Task: estimate the HSE06 + SOC result for electrons in the conduction band of CsLiSO$_3$·2H$_2$O in Cm.
Answer: thermopower S with 1e+18 carriers/cm³ at 300 K -572 uV/K, thermopower S with 1e+19 carriers/cm³ at 300 K -375 uV/K, thermopower S with 1e+20 carriers/cm³ at 300 K -184 uV/K and thermopower S with 1e+21 carriers/cm³ at 300 K -55 uV/K

Q: What does HSE06 + SOC give for electrons in the conduction band of Sr$_2$AuAs in Fm$\bar{3}$m?
A: The thermopower S with 1e+18 carriers/cm³ at 300 K is -504 uV/K, the thermopower S with 1e+19 carriers/cm³ at 300 K is -308 uV/K, the thermopower S with 1e+20 carriers/cm³ at 300 K is -136 uV/K and the thermopower S with 1e+21 carriers/cm³ at 300 K is -46 uV/K.

Q: What does HSE06 + SOC give for electrons in the conduction band of CaZrGeO$_5$ in P$\bar{1}$?
A: The thermopower S with 1e+18 carriers/cm³ at 300 K is -414 uV/K, the thermopower S with 1e+19 carriers/cm³ at 300 K is -222 uV/K and the thermopower S with 1e+20 carriers/cm³ at 300 K is -74 uV/K.

Q: What does HSE06 + SOC give for holes in ZnAs$_2$O$_4$ in P2$_1$/c?
A: The thermopower S with 1e+18 carriers/cm³ at 300 K is 705 uV/K, the thermopower S with 1e+19 carriers/cm³ at 300 K is 506 uV/K, the thermopower S with 1e+20 carriers/cm³ at 300 K is 309 uV/K and the thermopower S with 1e+21 carriers/cm³ at 300 K is 120 uV/K.

Task: estimate the HSE06 + SOC result for electrons in the conduction band of melilite-type Na$_2$ZnV$_2$O$_7$ (remark: The electrons are so heavy that they may hop rather than move in bands, which the calculation assumes).
Answer: thermopower S with 1e+18 carriers/cm³ at 300 K -812 uV/K, thermopower S with 1e+19 carriers/cm³ at 300 K -614 uV/K, thermopower S with 1e+20 carriers/cm³ at 300 K -415 uV/K and thermopower S with 1e+21 carriers/cm³ at 300 K -212 uV/K

Task: estimate the HSE06 + SOC result for electrons in the conduction band of Ag$_3$SiP$_7$ in P2$_1$/m.
Answer: thermopower S with 1e+18 carriers/cm³ at 300 K -450 uV/K, thermopower S with 1e+19 carriers/cm³ at 300 K -260 uV/K, thermopower S with 1e+20 carriers/cm³ at 300 K -116 uV/K and thermopower S with 1e+21 carriers/cm³ at 300 K -30 uV/K

Q: What does r²SCAN + SOC give for holes in norsethite BaMg(CO$_3$)$_2$ in R$\bar{3}$c?
A: The thermopower S with 1e+18 carriers/cm³ at 300 K is 629 uV/K, the thermopower S with 1e+19 carriers/cm³ at 300 K is 431 uV/K, the thermopower S with 1e+20 carriers/cm³ at 300 K is 238 uV/K and the thermopower S with 1e+21 carriers/cm³ at 300 K is 83 uV/K.

Task: estimate the HSE06 + SOC result for holes in orthorhombic SrCeO$_3$.
Answer: thermopower S with 1e+18 carriers/cm³ at 300 K 688 uV/K, thermopower S with 1e+19 carriers/cm³ at 300 K 490 uV/K, thermopower S with 1e+20 carriers/cm³ at 300 K 300 uV/K and thermopower S with 1e+21 carriers/cm³ at 300 K 135 uV/K

Task: estimate the HSE06 + SOC result for electrons in the conduction band of Cs$_2$Hg$_3$S$_4$ in Ibam.
Answer: thermopower S with 1e+18 carriers/cm³ at 300 K -342 uV/K, thermopower S with 1e+19 carriers/cm³ at 300 K -160 uV/K and thermopower S with 1e+20 carriers/cm³ at 300 K -44 uV/K

Q: What does r²SCAN + SOC give for holes in Ta$_2$PdSe$_2$S$_4$ in C2/m (remark: The undoped crystal's own electrons and holes change the coefficient by 10 μV/K or more up to 10²⁰ per cm³ at 300 K, up to 10²⁰ at 600 K and up to 10²¹ at 900 K, and the second set's often at heavier doping and lower temperature too. Those values, of which some even have their sign reversed, hang on the overlap, and on giving electrons and holes the same relaxation time. r2SCAN can close a real gap. HSE06 gives these bands no gap)?
A: The thermopower S with 1e+18 carriers/cm³ at 300 K is -20 uV/K, the thermopower S with 1e+19 carriers/cm³ at 300 K is -20 uV/K, the thermopower S with 1e+20 carriers/cm³ at 300 K is -20 uV/K and the thermopower S with 1e+21 carriers/cm³ at 300 K is 3 uV/K.

Task: estimate the HSE06 + SOC result for holes in RbH$_2$PO$_2$ in Pnma (remark: The holes are so heavy that they may hop rather than move in bands, which the calculation assumes).
Answer: thermopower S with 1e+18 carriers/cm³ at 300 K 776 uV/K, thermopower S with 1e+19 carriers/cm³ at 300 K 578 uV/K, thermopower S with 1e+20 carriers/cm³ at 300 K 379 uV/K and thermopower S with 1e+21 carriers/cm³ at 300 K 178 uV/K

Q: What does HSE06 + SOC give for electrons in the conduction band of Ba$_3$Ir$_2$H$_{12}$ in P$\bar{3}$m1?
A: The thermopower S with 1e+18 carriers/cm³ at 300 K is -614 uV/K, the thermopower S with 1e+19 carriers/cm³ at 300 K is -418 uV/K, the thermopower S with 1e+20 carriers/cm³ at 300 K is -239 uV/K and the thermopower S with 1e+21 carriers/cm³ at 300 K is -89 uV/K.